## Sr0.4Al0.3Si0.3Ox glass
r2SCAN+rVV10 results
remark: a learned potential made the glass
vibrational entropy at 300 K: 2.26 k_B per atom
vibrational zero-point energy: 81.1 meV per atom

## amorphous Si51Li34Ge15 oxide
r2SCAN+rVV10 results
remark: a learned potential made the glass
vibrational entropy at 300 K: 1.85 k_B per atom
vibrational zero-point energy: 92.7 meV per atom